Computed values

compound; space group; theory; result
L12 VRh3; -; vdW-DF-C09; "cell volume 53.41 Å³; number of formula units Z 1; volume per atom 13.35 Å³"
LaCo3Ni2In; P63/mmc; DFT-PBE; unit cell volume (28 atoms) 425.9 Å³
Si1 Te2; I-42d; DFT-PBEsol; unit-cell volume (Z = 4) 388.4 Å³
Ge3 Y5; P6_3/mcm; DFT (r2SCAN); "cell volume V 402.7 Å³; number of atoms in the cell 16; volume per atom 25.17 Å³"
As2 Cd1 Li2 Mg1; P-4m2; revTPSS; "unit cell volume 119.7 Å³; number of atoms in the cell 6"
Li2MnP2O7; P21/c; r2SCAN+U; "unit-cell volume 531.4 Å³; number of formula units Z 4"
Ga2 In1 N3; I-4m2; PET-OMAD-S (machine-learned potential); volume of the conventional unit cell (Z = 2) 152.0 Å³
Al5 I1 Li1 Sb5; Pmn2_1; HSEsol; "unit cell volume 700.8 Å³; number of atoms in the cell 24; volume per atom 29.20 Å³"